α-Ta₂C, mobile electrons; HSE06+SOC; thermoelectric power at room temperature and a carrier density of 1e+18 cm⁻³ -33 μV K⁻¹; thermoelectric power at room temperature and a carrier density of 1e+19 cm⁻³ -33 μV K⁻¹; thermoelectric power at room temperature and a carrier density of 1e+20 cm⁻³ -32 μV K⁻¹; thermoelectric power at room temperature and a carrier density of 1e+21 cm⁻³ -27 μV K⁻¹
NaAg₃HfTe₄ in P4̄3m, cubic; G0W0 with the Bethe-Salpeter equation (from r²SCAN) (remark: estimated for the indirect exciton, with the direct one at 2.77 eV); calculated optical band gap (G0W0-BSE) 2.36 eV
Cu₄Sn₇S₁₆ in R3m, rhombohedral; r²SCAN shifted to the HSE06 gap; RI (long-wavelength limit) 3.15; high-frequency dielectric constant 9.94; refractive index at a wavelength of 589 nm 3.00; zero-frequency electronic birefringence Δn(0) 0.211; birefringence Δn at 589 nm 0.086; photon energy at which the direct absorption coefficient reaches 1 μm⁻¹ 0.92 eV
Ca₂Pd₃Ge in R3̄m, rhombohedral; r²SCAN; rms displacement of Ca along c at 298 K 0.101 angstrom; root-mean-square displacement of calcium perpendicular to the c axis at 298 K 0.105 angstrom; rms displacement of Pd along c at 298 K 0.096 angstrom; root-mean-square displacement of palladium perpendicular to the c axis at 298 K 0.088 angstrom; rms displacement of Ge along c at 298 K 0.082 angstrom; root-mean-square displacement of germanium perpendicular to the c axis at 298 K 0.091 angstrom
CoNi₃Fe₂ in P2/m, monoclinic; GGA-PBEsol; average distance from the Fe site to its 11 nearest neighbors 2.472 angstrom
TiIr4Ga3 in Pmma; r²SCAN; zz component of the Ti electric-field-gradient tensor in its principal axis system -0.72 ×10²¹ V/m²; asymmetry parameter of the electric field gradient at Ti 0.33; absolute value of the nuclear quadrupole coupling constant of titanium 4.30 MHz; highest nuclear quadrupole resonance frequency of titanium 0.911 MHz
TaAlB₄ in P6/mmm, hexagonal; r²SCAN; unscreened plasma frequency 4.91 eV; rms Fermi velocity ⟨v_F²⟩^(1/2) 8.51 ×10⁵ m/s; resistivity–mean free path product (ρλ) 18.0 ×10⁻¹⁶ Ω m²; lowest plasma frequency ω_p 4.29 eV; maximum plasma energy ħω_p 5.20 eV; ρλ product along the best axis 16.3 ×10⁻¹⁶ Ω m²
Fr₂NaUCl₆ in Fm3̄m, cubic; r²SCAN+U; magnetization M 0.30 μ_B/atom
VNi₂Pt₈ in C2/m, monoclinic; r²SCAN; formation energy per atom -0.24 eV per atom
NbNiAs in Pnma; PBEsol+DMFT at 600 K with a fixed double counting; share of the density of states projected onto magnetic ions at the poorer gap edge in dynamical mean-field theory (0 if there is no gap or a wide band sets it) 0.00 %
Fe₃Zn in Cmmm, orthorhombic; r²SCAN; shear modulus 68.4 GPa; Young's modulus E 179 GPa; Poisson ratio (ν) 0.31; volumetric mass density 7.93 g cm⁻³; bulk modulus B 154 GPa; universal anisotropy index (5G_V/G_R + K_V/K_R − 6) 2.3
BaMgAl in C2/m, monoclinic; r²SCAN; magnetization M 0.12 μ_B/atom
SrLa₂Te₄ in I4̄2d, tetragonal; r²SCAN; bulk modulus 45 GPa
Ga₂PoSe₄ in I4/m, tetragonal; r²SCAN+rVV10; zz component of the Se electric-field-gradient tensor in its principal axis system -11.1 ×10²¹ V/m²; asymmetry parameter of the electric field gradient at Se 0.31
Au5Bi6 in C2/m; r²SCAN+rVV10; density of states at the Fermi level 0.39 per eV per atom
LaCu₂ScO₂Se₂ in P4mm, tetragonal; r²SCAN+SOC; valence-band spin-splitting energy 0.00 meV; conduction-electron spin splitting 0.00 meV